First-principles data

When rhombohedral NdOF is calculated with HSE06 (remark: 4f levels left out), the calculated least direct gap is 6.04 eV.
We ran r2SCAN+rVV10 on C8H7BrN4 (Pca2_1) and found that its mean Bader basin volume (C) is 10.0 Å³, its mean Bader basin volume (H) is 6.3 Å³, its mean Bader basin volume (N) is 12.9 Å³ and its mean Bader basin volume (Br) is 37.9 Å³.